Simulation summary

CaMgGe in Pnma, orthorhombic by DFT-PBE => mass density 3.22 g/cm³, energy relative to competing phases -128 meV atom⁻¹, cohesive energy per atom 2.95 eV per atom, Fermi-level density of states 0.04 per eV per atom
BaCO3 in P41212, tetragonal by DFT-HSE06 => computed smallest valence-to-conduction band separation at the same k-point 6.91 eV